We ran PBEsol on trigonal Cd₂RbCsSbP (space group P3̄m1, #164) and found that its elastic constant C44 is 11.38 GPa, its Poisson's ratio (Hill average) is 0.253, its longitudinal speed of sound in a polycrystal is 3.120 km/s, its transverse speed of sound in a polycrystal is 1.795 km/s and its elastic Debye temperature is 182.4 K.
We ran PET-OMat-S (machine-learned potential) on tetragonal Pd₂CaSrSi₂ (space group P4mm, #99) and found that its elastic constant C44 is 30.90 GPa, its Poisson's ratio (Hill average) is 0.291, its longitudinal speed of sound in a polycrystal is 4.087 km/s, its transverse speed of sound in a polycrystal is 2.220 km/s and its elastic Debye temperature is 262.6 K.
When tetragonal GaIr₂Sc₃ (space group P4/mmm, #123) is calculated with PET-OMAD-S (machine-learned potential), the elastic constant C44 is 84.15 GPa, the Poisson's ratio (Hill average) is 0.381, the longitudinal speed of sound in a polycrystal is 4.177 km/s, the transverse speed of sound in a polycrystal is 1.833 km/s and the elastic Debye temperature is 240.2 K.
When Ca6ZnGa (space group I4/mmm) is calculated with MACE-MPA-0 (machine-learned potential), the elastic constant C44 is 18.23 GPa, the Poisson's ratio (Hill average) is 0.213, the longitudinal speed of sound in a polycrystal is 4.226 km/s, the transverse speed of sound in a polycrystal is 2.551 km/s and the elastic Debye temperature is 261.1 K.
We ran HSEsol on cubic MgCo₂Si (space group Fm3̄m, #225) and found that its elastic constant C44 is 141.8 GPa, its Poisson's ratio (Hill average) is 0.222, its longitudinal speed of sound in a polycrystal is 7.716 km/s, its transverse speed of sound in a polycrystal is 4.613 km/s and its elastic Debye temperature is 687.5 K.
When Ba2AgAl (space group R3m) is calculated with PET-OMat-S (machine-learned potential), the elastic constant C44 is 8.49 GPa, the Poisson's ratio (Hill average) is 0.344, the longitudinal speed of sound in a polycrystal is 2.885 km/s, the transverse speed of sound in a polycrystal is 1.408 km/s and the elastic Debye temperature is 134.5 K.
When HgZn3Se2Te2 (space group R3m) is calculated with MACE-MPA-0 (machine-learned potential), the elastic constant C44 is 15.92 GPa, the Poisson's ratio (Hill average) is 0.319, the longitudinal speed of sound in a polycrystal is 3.406 km/s, the transverse speed of sound in a polycrystal is 1.755 km/s and the elastic Debye temperature is 191.8 K.
We ran MACE-MPA-0 (machine-learned potential) on rhombohedral HfSeH₂ (space group R3m, #160) and found that its elastic constant C44 is 67.26 GPa, its Poisson's ratio (Hill average) is 0.153, its longitudinal speed of sound in a polycrystal is 4.489 km/s, its transverse speed of sound in a polycrystal is 2.872 km/s and its elastic Debye temperature is 411.9 K.
When trigonal MoW₄Nb (space group P3m1, #156) is calculated with PET-OMat-S (machine-learned potential), the elastic constant C44 is 126.4 GPa, the Poisson's ratio (Hill average) is 0.314, the longitudinal speed of sound in a polycrystal is 5.182 km/s, the transverse speed of sound in a polycrystal is 2.698 km/s and the elastic Debye temperature is 353.8 K.
We ran PET-OMAD-S (machine-learned potential) on MgZn4S3Se2 (space group R3m) and found that its elastic constant C44 is 21.43 GPa, its Poisson's ratio (Hill average) is 0.320, its longitudinal speed of sound in a polycrystal is 4.880 km/s, its transverse speed of sound in a polycrystal is 2.509 km/s and its elastic Debye temperature is 302.9 K.
We ran HSE06 on cubic ZnAuGe (space group F4̄3m, #216) and found that its elastic constant C44 is 24.66 GPa, its Poisson's ratio (Hill average) is 0.413, its longitudinal speed of sound in a polycrystal is 3.418 km/s, its transverse speed of sound in a polycrystal is 1.313 km/s and its elastic Debye temperature is 166.4 K.
When tetragonal CoIr₂Nb (space group P4/mmm, #123) is calculated with PET-OMat-S (machine-learned potential), the elastic constant C44 is 199.6 GPa, the Poisson's ratio (Hill average) is 0.247, the longitudinal speed of sound in a polycrystal is 5.556 km/s, the transverse speed of sound in a polycrystal is 3.219 km/s and the elastic Debye temperature is 438.8 K.
We ran r2SCAN on tetragonal In₂PBi (space group I4̄2d, #122) and found that its elastic constant C44 is 32.88 GPa, its Poisson's ratio (Hill average) is 0.289, its longitudinal speed of sound in a polycrystal is 3.622 km/s, its transverse speed of sound in a polycrystal is 1.974 km/s and its elastic Debye temperature is 207.8 K.
We ran SG4 on tetragonal BiSr₂LiO (space group P4/mmm, #123) and found that its elastic constant C44 is 45.40 GPa, its Poisson's ratio (Hill average) is 0.193, its longitudinal speed of sound in a polycrystal is 4.104 km/s, its transverse speed of sound in a polycrystal is 2.532 km/s and its elastic Debye temperature is 290.4 K.
We ran MACE-MPA-0 (machine-learned potential) on rhombohedral Zn₃HgMgSe₅ (space group R3m, #160) and found that its elastic constant C44 is 16.41 GPa, its Poisson's ratio (Hill average) is 0.327, its longitudinal speed of sound in a polycrystal is 3.800 km/s, its transverse speed of sound in a polycrystal is 1.926 km/s and its elastic Debye temperature is 217.5 K.
When tetragonal AlNaMg₂Se₄ (space group I4̄2m, #121) (on the lattice of Mg2AgAlSe4) is calculated with MACE-MPA-0+D3(BJ) (machine-learned potential), the elastic constant C44 is 18.72 GPa, the Poisson's ratio (Hill average) is 0.404, the longitudinal speed of sound in a polycrystal is 4.398 km/s, the transverse speed of sound in a polycrystal is 1.767 km/s and the elastic Debye temperature is 203.5 K.